Calculated properties

Within r²SCAN, Sc6Ni2Pd in Immm is found to have a volume of the unit cell of 692.3 Å³ and a number of atoms in the cell of 36. A15 V3Pd in Pm-3n was studied in DFT-LDA, where its volume of the unit cell equals 104.4 Å³ and its number of atoms in the cell equals 8.